We ran RPA+ on r²SCAN's orbitals on Ti interstitial migration in monoclinic HfO2 (doubly positive) (remark: If the spin changes on the way, to 2 unpaired electrons, the barrier in r2SCAN could be as low as 2.66 eV; If the spin changes on the way, to 2 unpaired electrons, the barrier in HSE06 could be as low as 2.61 eV; this method missed its lab check) and found that its migration barrier (along [1 0 1]) is 2.95 eV.
We ran r²SCAN on Cl migration by the interstitial mechanism in AlN (wurtzite, charge +1) (remark: this method missed its lab check) and found that its migration barrier (in all three dimensions) is 1.49 eV.
We ran HSE06 on Zn interstitial migration in zinc-blende BAs (doubly positive) (remark: this method missed its lab check) and found that its migration barrier (in all three dimensions) is 1.52 eV.
We ran RPA+ on r²SCAN's orbitals on Ti migration by the interstitial mechanism in MgO (rock-salt, charge +4) (remark: In r2SCAN another form that isn't compact lies up to 0.3 eV below the one that the barrier counts from; this method missed its lab check) and found that its migration barrier (in all three dimensions) is 2.52 eV.
When As interstitial migration in 3C-SiC (singly positive, unpaired electrons: 2) is calculated with r²SCAN (remark: If the spin changes on the way, to 0 unpaired electrons, the barrier in r2SCAN could be as low as 3.18 eV; If the spin changes on the way, to 0 unpaired electrons, the barrier in HSE06 could be as low as 3.10 eV; this method missed its lab check), the migration barrier (in all three dimensions) is 3.36 eV.
When Sb interstitial migration in β-Si3N4 (space group No. 176) (singly negative) is calculated with r²SCAN, the migration barrier (along [0 0 1]) is 0.01 eV.
We ran r²SCAN on diffusion of S-site Cl via S vacancies in zinc-blende ZnS (triply positive) (remark: The guest and the vacancy have formal charges of one sign, so they may repel, and be kept together only by the definition; this method missed its lab check) and found that its migration barrier (in all three dimensions) is 1.59 eV.
We ran RPA+ on HSE06's orbitals on diffusion of P-site S via P vacancies in zinc-blende GaP (doubly negative) (remark: this method missed its lab check) and found that its migration barrier (in all three dimensions) is 2.99 eV.
When Al interstitial migration in diamond-cubic C (triply positive) is calculated with RPA+ on HSE06's orbitals, the migration barrier (in all three dimensions) is 1.96 eV.
When Sb interstitial migration in zinc-blende InP (space group No. 216) (singly positive) is calculated with HSE06, the migration barrier (in all three dimensions) is 1.09 eV.
We ran r²SCAN on diffusion of O-site F via O vacancies in α-quartz GeO2 (triply positive) (remark: The guest and the vacancy have formal charges of one sign, so they may repel, and be kept together only by the definition; In r2SCAN a form with the empty site further from the guest, or the host further rearranged, lies up to 0.2 eV below the lowest compact form; this method missed its lab check) and found that its migration barrier (along [0 0 1]) is 2.31 eV.
When C interstitial migration in bixbyite Sc2O3 (doubly negative) is calculated with r²SCAN (remark: this method missed its lab check), the migration barrier (in all three dimensions) is 1.96 eV.